LaHfTaN3 in P21/m was studied in r2SCAN meta-GGA, where its Drude plasma energy ħΩ_p equals 2.74 eV, its root mean square (RMS) electron velocity on the Fermi surface equals 3.68 ×10⁵ m/s, its product of resistivity and mean free path equals 25.2 ×10⁻¹⁶ Ω m², its lowest plasma frequency ωp equals 1.96 eV, its ħω_p (max) equals 3.52 eV and its product of resistivity and electron mean free path along the most favourable axis equals 15.7 ×10⁻¹⁶ Ω m². Pr3Si2 in P4/mbm was studied in r2SCAN meta-GGA, where its Drude plasma energy ħΩ_p equals 2.05 eV, its root mean square (RMS) electron velocity on the Fermi surface equals 2.52 ×10⁵ m/s, its product of resistivity and mean free path equals 32.1 ×10⁻¹⁶ Ω m², its lowest plasma frequency ωp equals 2.04 eV, its ħω_p (max) equals 2.09 eV and its product of resistivity and electron mean free path along the most favourable axis equals 30.4 ×10⁻¹⁶ Ω m².